Calculated properties

| Crystal | Symmetry | Theory | Unit cell volume [Å³] | Number of formula units Z |
|---|---|---|---|---|
| As3 Ca2 Cs1 Rb4 | I4/mmm, no. 139 | DFT (r2SCAN) | 733.9 | 2 |
| Sn2 Zr1 | Fddd, no. 70 | DFT (PBE) | 555.3 | 8 |